First-principles data

| Crystal | Space group | observed | Method | Result |
|---|---|---|---|---|
| BaZn2Si2O7 | Cmcm | - | r2SCAN | electronic permittivity 2.88; ionic permittivity 6.05; refractive index 1.70; birefringence 0.047; reflectance below the gap 0.067; electronic polarisability 15.5 Å³ per formula unit |
| NaCuO | I4/mmm | - | r2SCAN | electronic permittivity 4.35; ionic permittivity 2.05; refractive index 2.09; birefringence 0.216; reflectance below the gap 0.124; electronic polarisability 5.62 Å³ per formula unit |
| MgAl2SiN4 | I-42m | - | HSE06 | electronic permittivity 4.15; refractive index 2.04; birefringence 0.033; reflectance below the gap 0.116; electronic polarisability 10.3 Å³ per formula unit |
| Zn2GeS4 | I-42m | - | r2SCAN | electronic permittivity 5.45; ionic permittivity 2.89; refractive index 2.33; birefringence 0.045; reflectance below the gap 0.160; electronic polarisability 21.2 Å³ per formula unit |
| CsH3PO3F | P21/c | - | r2SCAN and r2SCAN+rVV10 | electronic permittivity 2.33; ionic permittivity 3.03; refractive index 1.53; birefringence 0.042; reflectance below the gap 0.043; electronic polarisability 8.81 Å³ per formula unit |
| KTlCl4 | I41/a | - | HSE06 | electronic permittivity 2.91; refractive index 1.71; birefringence 0.013; reflectance below the gap 0.068; electronic polarisability 16.4 Å³ per formula unit |
| beta-Cu2V2O7 | C2/c | refractive index 2.055 (β, at 589 nm) | HSE06 | electronic permittivity 4.11; refractive index 2.03; birefringence 0.210; reflectance below the gap 0.115; electronic polarisability 17.8 Å³ per formula unit |
| KSr(BH4)3 | Pna21 | - | HSE06 | electronic permittivity 2.44; refractive index 1.56; birefringence 0.006; reflectance below the gap 0.048; electronic polarisability 14.3 Å³ per formula unit |